CSiO4 (space group F-43m, no. 216) by SevenNet-0+D3(BJ) (machine-learned potential) => volume of the unit cell (24 atoms) 326.6 Å³
Sc2BN3 (space group P-3m1, no. 164) by DFT-r2SCAN => cell volume V 56.65 Å³, number of formula units Z 1
Zn3HgSeS3 (space group Pmm2, no. 25) by DFT-HSE06 => volume of the unit cell (8 atoms) 176.9 Å³
ZnKAs (space group P6_3/mmc, no. 194) by r²SCAN+rVV10 => volume of the unit cell 154.1 Å³, number of formula units Z 2
Mo2CrC2 (space group C2/m, no. 12) by DFT-HSE06 => unit cell volume (Z = 2) 109.8 Å³
SnZnNa2Se3S (space group Cm, no. 8) by DFT-PBEsol => unit-cell volume (Z = 2) 435.8 Å³, volume per atom 27.23 Å³
ReMoNbS6 (space group Cm, no. 8) by PET-MAD-S 1.6+D3(BJ) (machine-learned potential) => unit-cell volume (Z = 2) 325.8 Å³
manganochromite (Cr2MnO4) by DFT-r2SCAN => cell volume (56 atoms) 595.8 Å³
PtNp (space group Cmcm, no. 63) by DFT-PBEsol => unit cell volume 170.4 Å³, number of atoms in the cell 8
In2GaAlSe6 (space group Cm) by MACE-MPA-0 (machine-learned potential) => volume of the conventional unit cell 508.7 Å³, number of formula units Z 2
Tl2PbHfS4 (space group C2/c) by r²SCAN+rVV10 => unit cell volume (32 atoms) 807.7 Å³
Ga2GeS (space group I-42d, no. 122) by DFT-PBEsol => volume of the conventional unit cell 350.6 Å³, number of formula units Z 4
InPbPSe (space group P3m1) by rev-vdW-DF2 => unit cell volume 113.0 Å³, number of atoms in the cell 4
Nb11Ta (space group Immm, no. 71) by GFN1-xTB (tight binding) => conventional cell volume (24 atoms) 452.0 Å³
ReNi7 (space group Fm-3m) by SevenNet-0 (machine-learned potential) => unit-cell volume 362.2 Å³, number of atoms in the cell 32
Mo2VHf2 (space group R-3m, no. 166) by PET-OMAD-S (machine-learned potential) => cell volume V (hexagonal axes, Z = 3) 252.4 Å³, volume per atom 16.83 Å³